DFT results

When FeAu (P4/nmm, #129) is calculated with r²SCAN, the cell volume V (Z = 2) is 59.66 Å³ and the volume per atom is 14.91 Å³.

We ran PBE on layered hexagonal aluminum nitride and found that its cell volume V (4 atoms) is 39.98 Å³.

When chalcopyrite ZnSnP2 (I-42d) is calculated with optB86b-vdW, the cell volume V is 364.5 Å³, the number of atoms in the cell is 16 and the volume per atom is 22.78 Å³.

We ran r²SCAN on Ta₂Nb₂V₇Ge (R-3m, #166) and found that its cell volume V (hexagonal axes) is 541.4 Å³, its number of formula units Z is 3 and its volume per atom is 15.04 Å³.

When Pt₃CuAs₈ (R-3, #148) is calculated with r²SCAN, the cell volume V (hexagonal axes, 36 atoms) is 649.4 Å³.

When Au₃AgNi₂ (P4/mmm, #123) is calculated with MACE-MPA-0 (machine-learned potential), the cell volume V (Z = 1) is 93.73 Å³ and the volume per atom is 15.62 Å³.

We ran PBEsol+D3 on BaLa₂SnO₆ (R3, #146) and found that its cell volume V (hexagonal axes, Z = 3) is 500.0 Å³.

When Al₂S₂Te (I4₁md, #109) is calculated with PBEsol, the cell volume V is 496.9 Å³ and the number of atoms in the cell is 20.

We ran r²SCAN on cesium hexafluoroniobate (R-3, #148) and found that its cell volume V (hexagonal axes) is 435.1 Å³, its number of formula units Z is 3 and its volume per atom is 18.13 Å³.

We ran PBEsol on BeCd₃S₂Te₂ (R3m, #160) and found that its cell volume V (hexagonal axes, Z = 3) is 628.4 Å³.

We ran r2SCAN+D3(BJ) on Na₂CdSiSe₄ (I-42m, #121) and found that its cell volume V (16 atoms) is 370.9 Å³.

When strontium subnitride (R-3m, #166) is calculated with PET-OMAD-S (machine-learned potential), the cell volume V (hexagonal axes) is 274.8 Å³ and the number of atoms in the cell is 9.